First-principles data

Calculations on AgRb₄H₅ in #166 with BLYP yield a volume of the conventional unit cell (hexagonal axes) of 721.4 Å³ and a number of formula units Z of 3.